MACE-MPA-0 (machine-learned potential) predicts that In₂BiSbS₆ (Pmn2₁) (+1.5% (100) biaxial strain, out-of-plane dimension fixed) has a strain energy Es of 1.387 meV atom⁻¹ and a mean in-plane stress σ∥ (positive = tensile) of 0.534 GPa. PET-OMAD-S (machine-learned potential) predicts that HfNi₂Ru₄Zn (Amm2) (-2.25% (001) biaxial strain, out-of-plane dimension fixed) has a strain energy Es of 23.60 meV atom⁻¹ and a mean in-plane stress σ∥ (positive = tensile) of -13.23 GPa. EAM (force field) predicts that Au3Cu (Pm-3m) (-4.5% uniaxial strain along [111]) has a strain energy Es of 15.66 meV atom⁻¹ and a σ (uniaxial, tension positive) of -7.217 GPa. EAM (force field) predicts that Zr2Co3Ni (R-3m) (+1.5% biaxial strain in the (10-10) plane) has a strain energy Es of 4.791 meV atom⁻¹ and a mean in-plane stress σ∥ (positive = tensile) of 3.648 GPa. PET-OMat-S (machine-learned potential) gives Pt3Si (C2/m) (-2% biaxial strain in the (100) plane) a strain energy Es of 9.717 meV atom⁻¹ and a mean in-plane stress σ∥ (positive = tensile) of -4.876 GPa. PET-OMat-S (machine-learned potential) gives Fe3PtPd2Ni2 (Amm2) (+1% biaxial strain in the (010) plane, other dimensions held) a strain energy Es of 2.967 meV atom⁻¹ and a mean in-plane stress σ∥ (positive = tensile) of 3.550 GPa. r2SCAN meta-GGA gives Mg2SeTe (I-42d) (+2.4% biaxial strain in the (001) plane) a strain energy Es of 4.191 meV atom⁻¹ and a mean in-plane stress σ∥ (positive = tensile) of 0.912 GPa. DFT (PBEsol) gives ordered Sn₀.₂₅Si₀.₃₇₅Ge₀.₃₇₅ (Pm) (-1% [001] uniaxial strain) a strain energy Es of 0.854 meV atom⁻¹ and a σ (uniaxial, tension positive) of -1.060 GPa. r2SCAN meta-GGA predicts that CsInBiH (P3m1) (+2% (0001) biaxial strain, out-of-plane dimension fixed) has a strain energy Es of 4.749 meV atom⁻¹ and a mean in-plane stress σ∥ (positive = tensile) of 1.190 GPa. GAM gives ordered Mg₀.₂₅Hg₀.₇₅S (R3m) (+4.5% (112̄0) biaxial strain, out-of-plane dimension fixed) a strain energy Es of 30.67 meV atom⁻¹ and a mean in-plane stress σ∥ (positive = tensile) of 3.828 GPa. GFN1-xTB (tight binding) gives Ti₆O (P3̄1c) (-2% isotropic strain within the (0001) plane) a strain energy Es of 9.678 meV atom⁻¹ and a mean in-plane stress σ∥ (positive = tensile) of -5.708 GPa. r2SCAN meta-GGA predicts that ordered Sn₀.₅Ge₀.₅O₂ (Pmmm) (+3% [100] uniaxial strain) has a strain energy Es of 10.00 meV atom⁻¹ and a σ (uniaxial, tension positive) of 9.727 GPa. r2SCAN meta-GGA gives SbInF₆ (R3̄) (-2.25% isotropic strain within the (0001) plane) a strain energy Es of 1.740 meV atom⁻¹ and a mean in-plane stress σ∥ (positive = tensile) of -0.349 GPa. DFT (PBEsol) gives tetragonal perovskite SrHfO₃ (-0.75% [110] uniaxial strain) a strain energy Es of 0.735 meV atom⁻¹ and a σ (uniaxial, tension positive) of -2.118 GPa. optB88-vdW predicts that ordered BaZr₀.₅Ti₀.₅O₃ (Fm3̄m) (+1.5% uniaxial deformation along [111], cell otherwise fixed) has a strain energy Es of 2.907 meV atom⁻¹ and a σ (uniaxial, tension positive) of 4.355 GPa. rVV10 gives SnGe3Se3Te (Pm) (-0.8% biaxial strain in the (001) plane) a strain energy Es of 0.761 meV atom⁻¹ and a mean in-plane stress σ∥ (positive = tensile) of -0.562 GPa.